DFT results

[r2SCAN+U] CaCoO3 in P21/c: calculated VBM–CBM gap = 0.24 eV
[PBEsol+D3] monoclinic GeSi5N8 in Pm, No. 6, +3% biaxial strain parallel to (001): calculated VBM–CBM gap = 3.46 eV
[HSE06@PBE] rhombohedral Ba2OTe in R-3m, No. 166, -0.75% biaxial strain parallel to (11-20): calculated VBM–CBM gap = 1.69 eV [measured: unstrained Ba2OTe (P4/nmm): optical gap 3.0 eV (approximate value)]
[G0W0 with spin-orbit coupling] tetragonal CsInH4 in I-42m, No. 121: calculated VBM–CBM gap = 7.42 eV
[DFT-HSE06] GaAsO4 in C2221: calculated VBM–CBM gap = 5.40 eV
[DFT-HSE06] Ca2SBr2 in P-3m1: calculated VBM–CBM gap = 4.52 eV
[DFT-PBE] Zr3C2 in R3m: calculated VBM–CBM gap = 0.00 eV
[DFT-r2SCAN] rhombohedral Li2TaNbO6 in R3, No. 146: calculated VBM–CBM gap = 4.62 eV
[TASK] orthorhombic In2Ga2AlN5 in C2221, No. 20, -0.5% [010] uniaxial strain: calculated VBM–CBM gap = 1.53 eV
[PBE0] Ca4Zr3Ta2F30 in C2/m: calculated VBM–CBM gap = 8.37 eV
[rev-vdW-DF2] monoclinic SnMoS2Se2 in Cm, No. 8: calculated VBM–CBM gap = 0.00 eV
[DFT-HSE06] trigonal CaMg2Bi2 in P-3m1, No. 164: calculated VBM–CBM gap = 1.09 eV